{"formula": "CaLa₅Se₈", "sg": "I4̄, tetragonal", "xc": "r2SCAN+rVV10", "bulk modulus [GPa]": 66}